DFT results

According to DFT-r2SCAN, AlB2-type tantalum diboride has a total solar absorptance of a smooth, flat surface of 22 %, a light transmittance τ<sub>v</sub> of a layer of thickness 10 nm under daylight illumination of 22 %, a plasmonic quality factor −ε<sub>1</sub>/ε<sub>2</sub> at 633 nm of 0.86, an optical reflectance for 633 nm light of 71 % and a variation of reflectance R with polarisation at 633 nm of 6 points.